Simulation summary

Formula; Space group; Theory; Remark; Ratio of bulk to shear moduli (K/G); Longitudinal sound velocity [km s⁻¹]; Shear wave velocity [km s⁻¹]; Average acoustic velocity [km s⁻¹]; TD [K]; Minimal lattice thermal conductivity (k_min) [W m⁻¹ K⁻¹]
rhombohedral Sc₂Zn₁₆Ge; R3m; DFT (r2SCAN); metallic, and in good metals electrons carry most of the heat; 1.65; 4.96; 2.87; 3.19; 384; 0.97